First-principles data

When K5As2O4(N3)3 in P1 is calculated with LDA, the enthalpy of formation is -0.89 eV atom⁻¹.
When LaSbSe in I4/mmm is calculated with r²SCAN+rVV10, the enthalpy of formation is -1.76 eV atom⁻¹.
We ran r²SCAN+U on TiCuSr₂O₅ in P4mm and found that its enthalpy of formation is -2.75 eV atom⁻¹.
We ran PBE on NaF₃ in R3̄m and found that its enthalpy of formation is -1.39 eV atom⁻¹.
We ran r²SCAN+rVV10 on cubic CsGeCl₃ and found that its enthalpy of formation is -1.58 eV atom⁻¹.
When Li₉Na₃As₄ in Pm3̄m is calculated with r2SCAN, the enthalpy of formation is -0.73 eV atom⁻¹.
When He₂FeZrF₆ in I4/mmm is calculated with r²SCAN+U, the enthalpy of formation is -2.77 eV atom⁻¹.
When MnNiTl₂O₆ in R3 is calculated with r²SCAN+U, the enthalpy of formation is -1.19 eV atom⁻¹.
When TiYO₃I in C2/m is calculated with r2SCAN, the enthalpy of formation is -3.17 eV atom⁻¹.
We ran r2SCAN on PbHgTb in P6₃mc and found that its enthalpy of formation is -0.41 eV atom⁻¹.
When MgH₂ in Fd3̄m is calculated with r2SCAN, the enthalpy of formation is -0.19 eV atom⁻¹. In experiments on MgH2 (phase not stated), the formation enthalpy is -76 kJ/mol (from standard enthalpy of decomposition to metal and H2).
When Sr₄N₂Te in C2/m is calculated with r2SCAN, the enthalpy of formation is -1.04 eV atom⁻¹.